Simulation summary

When a Se-on-Te antisite defect (Se(Te)) in Zn2TeSe in Cm, #8 (site 2a at 0.68 0 0.54, in the growth that favours it most) is calculated with r2SCAN+rVV10 with HSE06 band edges, the formation energy with Fermi level at valence band top (charge 0) is 0.12 eV.
When interstitial P (P(i)) in Sr2ZnP2 in Cmc21, #36 (in the growth that favours it most) is calculated with r2SCAN+rVV10 with HSE06 band edges (remark: further charges may be stable), the formation energy with Fermi level at valence band top (charge +2) is 0.78 eV, the formation energy with Fermi level at valence band top (charge +1) is 0.63 eV, the formation energy with Fermi level at valence band top (charge 0) is 1.40 eV and the formation energy with Fermi level at valence band top (charge -1) is 2.07 eV.